Computed values

dolomite-type barium titanium borate, titanium self-interstitial (Tiᵢ)
functional: r²SCAN with HSE06 band edges
remark: further charges may be stable; The perfect crystal gains by a distortion that a defect or a carrier set off in another calculation, so it is probably unstable at 0 K, and these numbers are for the undistorted form
number of unpaired electrons in the +4 charge state: 0.00
number of unpaired electrons in the +3 charge state: 1

Zn2As2O7 in C2/c, Zn vacancy, site 8f at 0.18 0.31 0.71
functional: r²SCAN with HSE06 band edges
number of unpaired electrons in the +2 charge state: 0.00
number of unpaired electrons in the +1 charge state: 1
number of unpaired electrons in the 0 charge state: 0.00
number of unpaired electrons in the -1 charge state: 1
number of unpaired electrons in the -2 charge state: 0.00

yttrium trifluoride in P6₃/m, calcium substitutional on yttrium (Ca_{Y})
functional: r²SCAN with HSE06 band edges
remark: further charges may be stable
number of unpaired electrons in the 0 charge state: 1
number of unpaired electrons in the -1 charge state: 0.00

lonsdaleite silicon, vacancy (v_{Si})
functional: r²SCAN with HSE06 band edges
remark: In silicon so small a cell misses the pairing of the vacancy's bonds, so +1 comes out stable, which it isn't, and in r2SCAN the levels were 0.4 eV off
number of unpaired electrons in the 0 charge state: 0.00
number of unpaired electrons in the -1 charge state: 1
number of unpaired electrons in the -2 charge state: 0.00

ordered ZnSe₀.₈₇₅S₀.₁₂₅ in F4̄3m, antisite sulfur on the zinc sublattice (S_{Zn}), atomic position 16e: 0.62, 0.62, 0.62
functional: r²SCAN with HSE06 band edges
remark: further charges may be stable
number of unpaired electrons in the +1 charge state: 1
number of unpaired electrons in the 0 charge state: 0.00
number of unpaired electrons in the -1 charge state: 1
number of unpaired electrons in the -2 charge state: 0.00

barium disulfide in C2/c, arsenic substitutional on sulfur (As_{S})
functional: r²SCAN+rVV10 with HSE06 band edges
number of unpaired electrons in the 0 charge state: 1
number of unpaired electrons in the -1 charge state: 0.00

Si₂Se in Cmcm, antimony substitutional on selenium (Sb_{Se})
functional: r²SCAN+rVV10 with HSE06 band edges
remark: further charges may be stable
number of unpaired electrons in the 0 charge state: 1

Sr6ZrO8 in Fm-3m, Li on Sr's site
functional: r²SCAN with HSE06 band edges
number of unpaired electrons in the +1 charge state: 0.00
number of unpaired electrons in the 0 charge state: 1
number of unpaired electrons in the -1 charge state: 0.00

21R-silicon carbide, aluminum substitutional on silicon (Al_{Si}), Wyckoff site 3a, x = 0, y = 0, z = 0.24
functional: r²SCAN with HSE06 band edges
remark: further charges may be stable
number of unpaired electrons in the 0 charge state: 1
number of unpaired electrons in the -1 charge state: 0.00

orthorhombic perovskite strontium hafnate in Pnma, aluminum substitutional on hafnium (Al_{Hf})
functional: r²SCAN with HSE06 band edges
number of unpaired electrons in the +2 charge state: 1
number of unpaired electrons in the +1 charge state: 0.00
number of unpaired electrons in the 0 charge state: 1
number of unpaired electrons in the -1 charge state: 0.00

ordered Cd₀.₅Zn₀.₅Se in R3m, missing zinc atom (v_{Zn})
functional: r²SCAN+rVV10 with HSE06 band edges
number of unpaired electrons in the -1 charge state: 1
number of unpaired electrons in the -2 charge state: 0.00

Zn₄B₆O₁₃ in I4̄3m, oxygen self-interstitial (Oᵢ)
functional: r²SCAN with HSE06 band edges
number of unpaired electrons in the +1 charge state: 1
number of unpaired electrons in the 0 charge state: 0.00
number of unpaired electrons in the -1 charge state: 1
number of unpaired electrons in the -2 charge state: 0.00

high-temperature clinoenstatite (magnesium metasilicate), nitrogen substitutional on oxygen (N_{O}), Wyckoff position 8f (0.15, 0.47, 0.88)
functional: r²SCAN with HSE06 band edges
number of unpaired electrons in the +1 charge state: 0.00
number of unpaired electrons in the 0 charge state: 1
number of unpaired electrons in the -1 charge state: 0.00

Mg2CdO3 in P-3m1, Cd vacancy
functional: r²SCAN with HSE06 band edges
number of unpaired electrons in the +2 charge state: 0.00
number of unpaired electrons in the -1 charge state: 1
number of unpaired electrons in the -2 charge state: 0.00

double perovskite Ba2ScTaO6 in Fm-3m, N on O's site
functional: r²SCAN with HSE06 band edges
number of unpaired electrons in the +1 charge state: 2
number of unpaired electrons in the 0 charge state: 1
number of unpaired electrons in the -1 charge state: 0.00

KPO3 in P21/c, interstitial K
functional: r²SCAN with HSE06 band edges
remark: further charges may be stable
number of unpaired electrons in the +1 charge state: 0.00
number of unpaired electrons in the 0 charge state: 1

CsTbZnSe₃ in Cmcm, missing selenium atom (v_{Se}), Wyckoff position 8f (0, 0.38, 0.56)
functional: r²SCAN+rVV10 with HSE06 band edges
remark: further charges may be stable
number of unpaired electrons in the +2 charge state: 0.00
number of unpaired electrons in the +1 charge state: 1
number of unpaired electrons in the 0 charge state: 0.00

ErMoO4Cl in C2/m, F on O's site, site 8j at 0.2 0.31 0.15
functional: r²SCAN with HSE06 band edges
number of unpaired electrons in the +1 charge state: 0.00
number of unpaired electrons in the 0 charge state: 1

GaAlP2 in P-4m2, Al vacancy
functional: r²SCAN with HSE06 band edges
remark: further charges may be stable
number of unpaired electrons in the +3 charge state: 0.00
number of unpaired electrons in the +1 charge state: 0.00
number of unpaired electrons in the -1 charge state: 2
number of unpaired electrons in the -2 charge state: 1
number of unpaired electrons in the -3 charge state: 0.00

wolframite-type zinc tungstate, fluorine substitutional on oxygen (F_{O}), Wyckoff position 4g (0.28, 0.39, 0.06)
functional: r²SCAN with HSE06 band edges
remark: further charges may be stable
number of unpaired electrons in the +1 charge state: 0.00
number of unpaired electrons in the 0 charge state: 1

ordered AgGa₀.₅Al₀.₅Te₂ in I4̄, antisite silver on the gallium sublattice (Ag_{Ga})
functional: r²SCAN+rVV10 with HSE06 band edges
remark: further charges may be stable
number of unpaired electrons in the -1 charge state: 1
number of unpaired electrons in the -2 charge state: 0.00

ordered inverse spinel magnesium orthotitanate, hydrogen interstitial (Hᵢ)
functional: r²SCAN with HSE06 band edges
number of unpaired electrons in the +1 charge state: 0.00
number of unpaired electrons in the 0 charge state: 1
number of unpaired electrons in the -1 charge state: 0.00

CoBO₃ in R3̄c, sulfur substitutional on oxygen (S_{O})
functional: r²SCAN with HSE06 band edges
number of unpaired electrons in the +1 charge state: 1
number of unpaired electrons in the 0 charge state: 0.00

Sr2(CN2)Cl2 in C2/m, Cl vacancy
functional: r²SCAN with HSE06 band edges
number of unpaired electrons in the +1 charge state: 0.00
number of unpaired electrons in the 0 charge state: 1
number of unpaired electrons in the -1 charge state: 0.00

rock salt calcium sulphide, sulfur self-interstitial (Sᵢ)
functional: r²SCAN with HSE06 band edges
number of unpaired electrons in the +1 charge state: 1
number of unpaired electrons in the 0 charge state: 0.00

β-barium orthotitanate, aluminum substitutional on titanium (Al_{Ti})
functional: r²SCAN with HSE06 band edges
remark: further charges may be stable
number of unpaired electrons in the 0 charge state: 1
number of unpaired electrons in the -1 charge state: 0.00

ordered AgTe₀.₅S₁.₅ in Cc, nitrogen substitutional on sulfur (N_{S}), Wyckoff site 4a, x = 0.23, y = 0.23, z = 0.1
functional: r²SCAN with HSE06 band edges
remark: further charges may be stable
number of unpaired electrons in the +2 charge state: 1
number of unpaired electrons in the +1 charge state: 0.00
number of unpaired electrons in the -1 charge state: 0.00

Ba₃P₆O₆N₈ in P3̄, nitrogen self-interstitial (Nᵢ)
functional: r²SCAN with HSE06 band edges
remark: further charges may be stable
number of unpaired electrons in the +3 charge state: 0.00
number of unpaired electrons in the +2 charge state: 1
number of unpaired electrons in the +1 charge state: 0.00
number of unpaired electrons in the -1 charge state: 0.00
number of unpaired electrons in the -2 charge state: 1
number of unpaired electrons in the -3 charge state: 0.00

TiSnO₄ in I4₁md, tin self-interstitial (Snᵢ)
functional: r²SCAN with HSE06 band edges
remark: further charges may be stable
number of unpaired electrons in the +4 charge state: 0.00
number of unpaired electrons in the +3 charge state: 1

t-zirconium oxide, chromium interstitial (Crᵢ)
functional: r²SCAN with HSE06 band edges
remark: further charges may be stable
number of unpaired electrons in the +6 charge state: 0.00
number of unpaired electrons in the +5 charge state: 3
number of unpaired electrons in the +4 charge state: 2
number of unpaired electrons in the +3 charge state: 3
number of unpaired electrons in the +1 charge state: 1
number of unpaired electrons in the 0 charge state: 0.00

CsCuS₄ in P2₁2₁2₁, missing cesium atom (v_{Cs})
functional: r²SCAN+rVV10 with HSE06 band edges
remark: further charges may be stable
number of unpaired electrons in the 0 charge state: 1
number of unpaired electrons in the -1 charge state: 0.00

HgCd₂O₃ in R3̄m, missing cadmium atom (v_{Cd})
functional: r²SCAN with HSE06 band edges
remark: further charges may be stable
number of unpaired electrons in the +2 charge state: 2
number of unpaired electrons in the -1 charge state: 1
number of unpaired electrons in the -2 charge state: 0.00